Simulation summary

compound & space group & system & functional & acceptor transition level of the defect above the valence band maximum (HSE06) [eV] & deepest defect level from the nearest band edge (HSE06) [eV] \\
\hline
triclinic CuZn$_{14}$Al$_9$V$_8$N$_{32}$ & P1 & Li dopant on a Zn site & the study of a defect in HSE06 (with r²SCAN's lattice and size correction) & 0.66 & 0.66 \\
tetragonal Al$_2$BiAs & I$\bar{4}$2d & vanadium dopant on an Al site & the study of a defect in HSE06 (in r²SCAN's lattice) & 0.89 & 0.43 \\